Mn2Fe2PdNi3 (space group C2/m)
functional: hybrid DFT (HSE06)
theoretical band gap: 0.0 eV

cubic Na3AlP3O9N (space group P213, no. 198)
functional: DFT (r2SCAN)
energy above hull: 0.0 meV/atom
cohesive energy: 5.23 eV/atom
density: 2.88 g/cm³

triclinic C10H8N14Zn (space group P-1, no. 2)
functional: r²SCAN+rVV10
energy above hull: 377 meV/atom
cohesive energy: 4.78 eV/atom
density: 1.82 g/cm³

paratellurite (TeO2), F_{O}
functional: DD-RSH-CAM
transition level above valence band (+1/-1): 3.23 eV
transition level below conduction band (+1/-1): 1.71 eV

tetragonal TiSiO4 (space group I41/a, no. 88)
functional: PBEsol+SOC
lowest optical phonon at the zone centre (negative if imaginary): 223.0 cm⁻¹

Fm-3m CaO(100) on Fd-3m Si(111), fit 2
functional: r²SCAN+rVV10 with HSE06 band edges
valence offset (film less substrate): -4.15 eV
conduction offset (film less substrate): 0.0461 eV

monoclinic Sc2PtAu6 (space group C2/m, no. 12)
functional: DFT (r2SCAN)
states at Fermi level with spin-orbit coupling: 0.37 per eV per atom

La4MoSbSe2 (space group P2/m)
functional: HISS
theoretical band gap: 0.0 eV

AgMg2F5 (space group Cmcm)
functional: DFT (r2SCAN)
elastic constant (C44): 22.7 GPa
elastic constant (C55): 33.4 GPa
elastic constant (C66): 26.3 GPa

I4/mcm Ta2B(001) on Fm-3m NiO(100)
functional: r²SCAN+rVV10
shortest distance across: 2.11 Å
interface dipole: 1.54 eV

orthorhombic Sc6Ru5Sn (space group Immm, no. 71)
functional: DFT (r2SCAN)
mean Bader charge (Sc): 1.49 e
mean Bader charge (Ru): -1.57 e
mean Bader charge (Sn): -1.06 e

tetragonal FePd (space group I41/amd, no. 141), biaxially strained by +1% in the (001) plane
functional: DFT-PBEsol
remark: without LO-TO splitting
highest zone-center phonon: 228 cm-1

ScSi on top of c-BN(110)
functional: DFT (r2SCAN)
interface energy: 2.53 J/m²

orthorhombic SnPbSi2O8 (space group Cmmm, no. 65), in the unit cell of SnGeSi2O8
functional: hybrid DFT (HSE06)
theoretical band gap: 4.2 eV

HgCd2S3 (space group Cc)
functional: r²SCAN+rVV10 and r²SCAN
largest longitudinal e: 0.54 C/m²
largest longitudinal d: 11.7 pC/N
largest shear d: 20.2 pC/N
size of hydrostatic d: 0.1 pC/N
largest longitudinal g: 98.0 mV m/N
largest thickness coupling k2: 2.7 %

trigonal CaMg2N2 (space group P-3m1, no. 164), Vac_{Ca}
functional: r²SCAN with HSE06 band edges
remark: further charges may be stable
emission width at 300 K (electron capture at charge -1): 0.45 eV

rhombohedral ScMg2Au2Zn2 (space group R-3m, no. 166)
functional: DFT (r2SCAN)
wavelength (dip in reflectance): 430 nm
reflectance (dip in reflectance): 43 %

Zr2SbAs (space group R3m)
functional: DFT (r2SCAN)
electrons per atom (filled shells, As 4s): 1.5
band centre from the Fermi level (filled shells, As 4s): -12.03 eV
electrons per atom (filled shells, As 4p): 3.7
band centre from the Fermi level (filled shells, As 4p): -4.12 eV

tetragonal Rb3PdH5 (space group P4/mbm, no. 127), mobile holes (h⁺)
functional: r²SCAN with spin–orbit coupling
Seebeck coefficient at 300 K (doping 1e+18 per cm³): 506 μV/K
Seebeck coefficient at 300 K (doping 1e+19 per cm³): 311 μV/K
Seebeck coefficient at 300 K (doping 1e+20 per cm³): 135 μV/K
Seebeck coefficient at 300 K (doping 1e+21 per cm³): 38 μV/K

rhombohedral SnSb6Te10 (space group R-3m, no. 166), 121Sb Mössbauer effect
functional: r²SCAN+rVV10
mean isomer shift against InSb: -6.13 mm/s

orthorhombic Ca3Bi4 (space group Cmcm, no. 63)
functional: r²SCAN+rVV10
colour CIELAB (L*): 77
colour CIELAB (a*): -2
colour CIELAB (b*): 2
colour CIELAB (C*): 3

tetragonal Y2Pd4AlSn3 (space group P-4m2, no. 115), 119Sn Mössbauer effect
functional: DFT (r2SCAN)
mean isomer shift against CaSnO3 or SnO2: 1.59 mm/s

tetragonal RbK2IF8 (space group I-4m2, no. 119)
functional: DFT (r2SCAN)
volume: 17 Å³/atom

tetragonal Ho11In6Si4 (space group I4/mmm, no. 139)
functional: DFT (r2SCAN)
shear modulus: 45.8 GPa
Young's modulus: 114 GPa
Poisson ratio: 0.24
density: 8.34 g/cm³
hydrostatic bulk modulus: 73.0 GPa
universal anisotropy index: 0.06

monoclinic Sr3CuGa3 (space group C2/m, no. 12)
functional: DFT (r2SCAN)
field gradient Vzz (Cu): 3.00 ×10²¹ V/m²
field gradient's asymmetry (Cu): 0.32
quadrupole coupling size (Cu): 16.0 MHz
highest NQR line (Cu): 8.12 MHz

trigonal Pb3Si5C6Ge2 (space group P3m1, no. 156)
functional: r²SCAN+rVV10
formation energy: 0.5 eV/atom

Zn2Sn2SbP3 (space group C2)
functional: HSE06 with spin–orbit coupling
undoped conductivity over relaxation time (best conducting, 600 K): 0.00019 ×10¹⁸ per Ω m s
undoped conductivity over relaxation time (best conducting, 900 K): 0.010 ×10¹⁸ per Ω m s
undoped conductivity over relaxation time (second, 600 K): 0.00014 ×10¹⁸ per Ω m s
undoped conductivity over relaxation time (second, 900 K): 0.0079 ×10¹⁸ per Ω m s
undoped conductivity over relaxation time (third, 600 K): 0.00010 ×10¹⁸ per Ω m s
undoped conductivity over relaxation time (third, 900 K): 0.0056 ×10¹⁸ per Ω m s

β-Ga2O3/β-Al0.75In0.25GaO3 heterostructure, coherently strained to (010)-oriented β-Al1.25Ga0.75O3
functional: a dielectric-dependent hybrid with spin–orbit coupling
remark: this method failed a lab check: barrier for holes
hole barrier from the first layer into the second: -0.0916 eV

Li3SbO4 (space group P2/c), N on O's site, site 4g at 0.28 0.4 0.51
functional: hybrid DFT (HSE06)
transition level above valence band (+1/0): 0.98 eV
transition level below conduction band (+1/0): 4.17 eV
transition level above valence band (0/-1): 2.22 eV
transition level below conduction band (0/-1): 2.92 eV

TiPtCuZn (space group F-43m)
functional: DFT (r2SCAN)
mean Bader charge (Ti): 1.53 e
mean Bader charge (Pt): -1.56 e
mean Bader charge (Cu): -0.26 e
mean Bader charge (Zn): 0.29 e

eta-Mn3N2, biaxially strained by -1.5% in the (001) plane
functional: DFT-PBEsol
remark: doubtful: the cells may be in different spin or electronic states, so their differences needn't come from the stated change
volume: 9 Å³/atom

tetragonal Sc8Si5C (space group I-4, no. 82)
functional: PET-OMat-S (machine-learned potential)
lowest optical phonon at the zone centre (negative if imaginary): 56.92 cm⁻¹